First-principles data

When Co₂Cu₇ (P3̄1m, #162) is calculated with mBEEF, the magnetic moment is 0.39 μB per atom. When ZnInGaSe4 (I-4) is calculated with hybrid DFT (HSE06), the calculated direct band gap is 2.18 eV, the bandgap calculated with spin–orbit coupling (SOC) is 2.04 eV and the calculated min. direct gap (incl. SOC) is 2.04 eV. When CsBaMoF6 (Imma) is calculated with r²SCAN+U, the magnetic moment is 0.33 μB per atom. When Vac_Cu in Cu₂MgTiS₄ (I4̄2m, #121) is calculated with DD-RSH-CAM, the acceptor level (-/0) above E_v is 0.90 eV and the acceptor level (-/0) below E_c is 1.73 eV.